CsMg4As3 [P4/mmm]
functional: DFT-r2SCAN
unit cell volume (8 atoms): 216.6 Å³

orthorhombic Pd3Co5 [Amm2]
functional: MEAM (force field)
unit cell volume: 201.4 Å³
number of atoms in the cell: 16
volume per atom: 12.59 Å³

D019 SnMg3
functional: revPBE+D3(BJ)
unit cell volume (Z = 2): 168.5 Å³

Ba2Sr2As2O [I4/mmm]
functional: DFT-r2SCAN
unit cell volume (Z = 2): 415.9 Å³
volume per atom: 29.71 Å³

Ba2SnBi2 [Immm]
functional: r²SCAN+rVV10
unit cell volume (10 atoms): 376.3 Å³

trigonal Ti6C [P-31m]
functional: SOGGA
unit cell volume: 106.9 Å³
number of atoms in the cell: 7

orthorhombic Sn2AgLiSi3As6 [I222]
functional: r²SCAN+rVV10
unit cell volume (52 atoms): 1212 Å³
volume per atom: 23.30 Å³

orthorhombic potassium metasilicate [Cmcm]
functional: DFT-r2SCAN
unit cell volume (24 atoms): 396.2 Å³
volume per atom: 16.51 Å³

trigonal La2NH3 [P-3m1]
functional: r²SCANh
unit cell volume (Z = 1): 79.20 Å³

WSn3Se8 [P2/m]
functional: rev-vdW-DF2
unit cell volume (12 atoms): 302.1 Å³

monoclinic RbNbP2O8 [C2/c]
functional: DFT-r2SCAN
unit cell volume: 765.1 Å³
number of formula units Z: 4

trigonal CuSrLiF6 [P312]
functional: SevenNet-0 (machine-learned potential)
unit cell volume: 123.1 Å³
number of formula units Z: 1